DFT results

Crystal  Symmetry  Functional  Result
(131) Sc3CS2 surface  C2/m, no. 12  r²SCAN  work function 2.9 eV
SrAgGaAl2  Imm2, no. 44  r²SCAN  reflectance (450 nm) 56 %; reflectance (550 nm) 52 %; reflectance (633 nm) 48 %; reflectance (650 nm) 48 %